Calculated properties

CuAu-I GaAlAs₂, +1.2% isotropic strain within the (110) plane
functional: RPBE
calculated minimum direct band gap: 0.697 eV

KSnSb in #186, keeping the KSnAs lattice
functional: HSE06@PBE
calculated minimum direct band gap: 1.917 eV

KZnAs in #194
functional: HSE06
calculated minimum direct band gap: 1.171 eV

Hf₄Sn₂SiGeO₁₆ in #47
functional: BLYP
calculated minimum direct band gap: 1.953 eV

antifluorite Be₂C
functional: r²SCAN
calculated minimum direct band gap: 4.617 eV

Cs₂Zn₃N₂Te in #191
functional: PBE
calculated minimum direct band gap: 0.435 eV

cinnabar-type HgSe, +1% isotropic strain within the (0001) plane
functional: PBE0@PBE
calculated minimum direct band gap: 1.792 eV
experiment: unstrained HgSe (F-43m): band gap 0.0 eV (zero-gap material)

BeSiCS, isolated sheet
functional: HSE06@PBE
calculated minimum direct band gap: 2.797 eV

cubic BaCl₂
functional: LDA (VWN)
calculated minimum direct band gap: 5.352 eV

GaAlB₂N₄ (112̄0) in #156, film 5.8 angstroms in thickness
functional: PBE0@PBE
calculated minimum direct band gap: 3.981 eV

PbF₂ in #225, at 5 gigapascals
functional: PBE0@PBE
calculated minimum direct band gap: 6.523 eV
experiment: PbF2 (cubic, Fm-3m) at ambient pressure: band gap 5.0 eV

Zr₃Si₃N₈ in #174
functional: HSE03
calculated minimum direct band gap: 3.000 eV